Simulation summary

According to MACE-MPA-0+D3(BJ) (machine-learned potential), ZnAl2GeO6 (P-3m1, #164) has a unit cell volume (10 atoms) of 103.7 Å³.

According to GGA-PBEsol, Ti4WMn5 (P4/mmm, #123) has a unit cell volume of 128.0 Å³ and a number of atoms in the cell of 10.

At the LDA level, LaNiGa2 (Cmmm, #65) shows a unit cell volume of 299.7 Å³, a number of formula units Z of 4 and a volume per atom of 18.73 Å³.

At the r²SCAN level, Ba2MgUO6 (Fm-3m) shows a volume of the unit cell (Z = 4) of 590.8 Å³.

At the MACE-MPA-0 (machine-learned potential) level, Sr2HfNbS6 (P4/mmm, #123) shows a unit cell volume of 240.3 Å³ and a number of formula units Z of 1.

According to r²SCAN, RbBa(NH2)3 (C2/c, #15) has a conventional cell volume of 601.9 Å³ and a number of formula units Z of 4.

At the GGA-PBEsol level, ZrNi4Ru (F-43m, #216) shows a volume of the conventional unit cell of 297.4 Å³ and a number of atoms in the cell of 24.

At the r2SCAN+rVV10 level, As2TeSe2 (P21/c) shows a cell volume V of 552.8 Å³ and a number of atoms in the cell of 20.

According to GGA-PBEsol, Zn3CdO2SeS (P1) has a volume of the conventional unit cell (8 atoms) of 133.7 Å³ and a volume per atom of 16.71 Å³.

According to PBE0, MgThF6 (Fm-3m, #225) has a cell volume of 602.2 Å³ and a number of atoms in the cell of 32.

According to SevenNet-0 (machine-learned potential), FeRuCo8Cu6 (Fmmm, #69) has a cell volume V (Z = 4) of 741.0 Å³.

According to PET-OMat-S (machine-learned potential), GaAlAsSb (R3m) has a volume of the unit cell (hexagonal axes) of 320.2 Å³ and a number of atoms in the cell of 12.

According to GGA-PBEsol, PtIn6 (P4/mmm) has a unit cell volume (7 atoms) of 167.9 Å³ and a volume per atom of 23.99 Å³.

According to PET-OMat-S (machine-learned potential), La2PdNiGa4 (Amm2) has a volume of the conventional unit cell (Z = 2) of 334.1 Å³.

At the GGA-PBEsol level, Co2Ni3Cu (P4/mmm) shows a unit cell volume (6 atoms) of 63.20 Å³.

According to r²SCAN, La5Ir19P12 (P-62m, #189) has a unit-cell volume of 569.5 Å³, a number of formula units Z of 1 and a volume per atom of 15.82 Å³.

According to GGA-PBE, Pt2HgIn (P4/mmm, #123) has a unit cell volume (4 atoms) of 72.52 Å³.

At the LDA level, BaMgBO3F (P-6, #174) shows a volume of the conventional unit cell (Z = 1) of 90.21 Å³ and a volume per atom of 12.89 Å³.

According to r2SCAN+D4, As2NH3I4 (P1, #1) has a unit-cell volume of 282.7 Å³, a number of formula units Z of 1 and a volume per atom of 28.27 Å³.

At the GGA-PBEsol level, Mn5Pt3Ni2 (P4/mmm, #123) shows a conventional cell volume (10 atoms) of 133.7 Å³.

At the PET-OMat-S (machine-learned potential) level, Pt8GaGe2 (Immm) shows a cell volume (22 atoms) of 348.8 Å³.

According to PBE+U, RbCo2F7 (Cmmm, #65) has a unit cell volume (Z = 2) of 268.8 Å³.

According to r²SCAN, Ni3GaAl2 (P4/mmm, #123) has a conventional cell volume of 70.74 Å³, a number of atoms in the cell of 6 and a volume per atom of 11.79 Å³.

According to GGA-PBE, ordered Cs0.5Na0.5F (P4/mmm, #123) has a volume of the unit cell (4 atoms) of 93.51 Å³.